{"formula": "cubic barium chromium protactinium oxide Ba₄CrPa₃O₁₂", "sg": "Im3̄m", "xc": "r2SCAN meta-GGA", "K/G": 2.05, "v_l [km/s]": 5.42, "v_t [km/s]": 2.95, "average sound speed v_avg [km/s]": 3.29, "Debye temperature T_D [K]": 385, "theoretical minimum κ_L [W m-1 K-1]": 0.97}
{"formula": "WO(PO4)", "sg": "P212121", "xc": "r2SCAN+U", "local magnetic moment on W [μB]": 0.40}
{"formula": "orthorhombic AlPoI", "sg": "Pnma", "case": "Be substituting for Al", "xc": "r2SCAN+rVV10, against HSE06's band edges", "energy of the defect's acceptor level (E_VBM = 0) [eV]": 0.69, "min(E_T − E_V, E_C − E_T) for the deepest defect level [eV]": 0.69, "classical capture barrier [eV]": 1.74}
{"formula": "(010)-oriented orthorhombic niobium copper silicide Nb₂CuSi₂ surface", "sg": "Immm", "case": "12.9 Å film", "xc": "HSE06 hybrid DFT", "remark": "doubtful: it includes the strain energy of another functional's geometry", "γ_surf [J/m^2]": 2.26}
{"formula": "tetragonal francium copper fluoride FrCuF₃", "sg": "I4/mcm", "xc": "r2SCAN meta-GGA", "E_f [eV/atom]": -2.30}
{"formula": "tetragonal YMn₄Al₈ intermetallic", "sg": "I4/mmm", "xc": "r2SCAN meta-GGA", "Y 4d projected DOS at the Fermi level (states/eV per Y atom)": 0.29, "Mn 3d projected DOS at the Fermi level (states/eV per Mn atom)": 0.51, "Al 3p projected DOS at the Fermi level (states/eV per Al atom)": 0.12}
{"formula": "tetragonal copper magnesium indium sulfide CuMg₂InS₄", "sg": "I4̄2m", "case": "Zn substituting for Cu", "xc": "r2SCAN with HSE06 band edges", "remark": "further charges may be stable", "number of unpaired electrons in the +1 charge state": 0.00, "number of unpaired electrons in the 0 charge state": 1}
{"formula": "Y2CuZn2", "sg": "Immm", "xc": "r2SCAN meta-GGA", "worst-axis resistivity scaling figure of merit ρ_0 × λ [×10⁻¹⁶ Ω m²]": 20.8}
{"formula": "orthorhombic Nb₂Co₃Ni₃ intermetallic", "sg": "Pmmm", "xc": "r2SCAN meta-GGA", "nearest-neighbour bond length d(Nb–Co) [angstrom]": 2.52, "nearest-neighbour bond length d(Co–Ni) [angstrom]": 2.53, "first-neighbor distance r(Ni–Ni) [angstrom]": 2.54}
{"formula": "monoclinic magnesium indium fluoride Mg₃In₂F₈", "sg": "C2/m", "xc": "r2SCAN+rVV10", "EFG tensor eigenvalue V_zz for In [×10²¹ V/m²]": -9.28, "EFG asymmetry parameter η at the In site": 0.14, "absolute value of eQV_zz/h at the indium nucleus [MHz]": 173, "highest In NQR frequency [MHz]": 28.8}
{"formula": "rhombohedral cesium sodium gallium fluoride CsNa₂GaF₆", "sg": "R3", "xc": "r2SCAN shifted to the HSE06 gap", "ordinary refractive index at 589 nm": 1.43, "refractive index at 589 nm for light polarized along c": 1.42}
{"formula": "Ag(111) on VC(001) (rock salt structure)", "xc": "r2SCAN+rVV10", "W_sep [J/m^2]": 1.67, "work of adhesion (capped at twice the metal surface energy) [J/m^2]": 1.67, "contact angle (CA) [°]": 69, "equilibrium interface separation d_eq [angstrom]": 2.40}
{"formula": "CaWO4", "sg": "C2/m", "xc": "r2SCAN meta-GGA", "mass per unit volume [g/cc]": 4.74, "signed distance to the hull of all other phases (positive above) [meV per atom]": 76, "cohesive energy [eV/atom]": 6.35, "experiment": "CaWO4 (scheelite, I41/a): density = 6.1 g/cm³ (synthetic)"}
{"formula": "BaSn", "sg": "I41/amd", "xc": "r2SCAN meta-GGA", "average Bader charge of Ba [e]": 1.19, "average Bader charge of Sn [e]": -1.19}
{"formula": "monoclinic CuAu₆Zn₂ intermetallic", "sg": "C2/m", "xc": "r2SCAN meta-GGA", "imaginary dielectric function ε_2 (interband only) at 3 eV": 8.4, "imaginary dielectric function ε_2 (interband only) at 5 eV": 4.7}
{"formula": "BaB4S7", "sg": "Pmn21", "xc": "HSE06 hybrid DFT", "electronic dielectric constant": 5.67, "RI": 2.38, "double refraction": 0.032, "normal-incidence reflectance below the band gap": 0.167, "electronic polarizability [Å³ per formula unit]": 29.2}
{"formula": "rhombohedral ordered MnHf₀.₅Ti₀.₅O₃", "sg": "R3", "xc": "r2SCAN+U shifted to the HSE06 gap", "long-wavelength refractive index": 2.15, "electronic dielectric constant": 4.63, "RI at 589 nm": 2.23, "optical birefringence (λ → ∞)": 0.062, "optical anisotropy Δn (589 nm)": 0.069, "V-number": 19}
{"formula": "BaIn2S2Se2", "sg": "Cccm", "xc": "r2SCAN0", "calculated VBM–CBM gap [eV]": 4.00}
{"formula": "Ag3NbO4", "sg": "Pmn21", "xc": "r2SCAN meta-GGA", "energy above the ground-state hull [meV per atom]": 90, "cohesive energy [eV/atom]": 4.58, "mass per unit volume [g/cc]": 6.12}
{"formula": "CsTl2Sn2Cl7", "sg": "Imm2", "xc": "r2SCAN+rVV10", "calculated VBM–CBM gap [eV]": 2.40}
{"formula": "tetragonal Li₂Nb₅Pd intermetallic", "sg": "P4mm", "xc": "r2SCAN meta-GGA", "atomic volume [Å³ per atom]": 17.2}
{"formula": "tetragonal YPd₂Pt intermetallic", "sg": "P4/mmm", "xc": "r2SCAN meta-GGA", "elastic shear modulus [GPa]": 62.8, "Young's modulus E [GPa]": 166, "Poisson's ratio (μ)": 0.32, "mass per unit volume [g/cc]": 12, "bulk modulus −V(∂P/∂V) [GPa]": 152, "universal elastic anisotropy index": 0.50}
{"formula": "tetragonal vanadium manganese carbide V₃Mn₆C", "sg": "I4/mmm", "case": "no spin", "xc": "r2SCAN meta-GGA", "atomic volume [Å³ per atom]": 10.8}
{"formula": "monoclinic CeCrBO₅", "sg": "C2/c", "xc": "r2SCAN+U shifted to the HSE06 gap", "calculated energy difference ΔE (absorption onset minus band gap) [eV]": 0.03, "direct optical absorption onset E_onset at 10 μm⁻¹ [eV]": 2.45, "direct optical absorption coefficient α at λ = 589 nm [per μm]": 2.5, "ideal solar cell efficiency η (thickness L = 0.5 μm, direct absorption) [%]": 22.0}
{"formula": "monoclinic Ta₂O₅ (tantalum pentoxide)", "sg": "Cm", "xc": "r2SCAN meta-GGA", "energy offset between the first and second valence bands [eV]": 0.03}
{"formula": "K7NaSn8O12", "sg": "R32", "xc": "HSE06 hybrid DFT", "calculated E_gap with SO coupling [eV]": 1.71, "mass per unit volume [g/cc]": 4.03, "signed distance to the hull of all other phases (positive above) [meV per atom]": 26}
{"formula": "tetragonal Co₄Ni₅ intermetallic", "sg": "I4/mmm", "xc": "r2SCAN meta-GGA", "EFG tensor eigenvalue V_zz for Co [×10²¹ V/m²]": 1.38, "EFG asymmetry parameter η at the Co site": 0.21, "absolute value of eQV_zz/h at the cobalt nucleus [MHz]": 14.0, "highest Co NQR frequency [MHz]": 2.98}
{"formula": "FrAsP2O8", "sg": "P-3", "xc": "r2SCAN meta-GGA", "E_f [eV/atom]": -2.05}
{"formula": "(010)-oriented monoclinic silver aluminum fluoride Ag₂AlF₆ surface", "sg": "P2₁/c", "case": "terminated by a half layer of F, with F, F, Ag, Al, Ag, F, F, 2 F and F beneath", "xc": "r2SCAN meta-GGA", "isotropic surface stress f (tensile positive) [N/m]": -0.2}
{"formula": "cubic ZnCr₂O₄ (zinc chromite)", "sg": "Fd3̄m", "case": "on the r2SCAN+U structure", "xc": "CAM-B3LYP", "calculated minimum direct band gap [eV]": 8.05}
{"formula": "triclinic NbSbO₄", "sg": "P1̄", "xc": "r2SCAN meta-GGA", "energy offset between the first and second valence bands [eV]": 0.44}
{"formula": "Ti7Ir6Pt3N3", "sg": "Pm-3m", "xc": "r2SCAN meta-GGA", "incompressibility [GPa]": 271}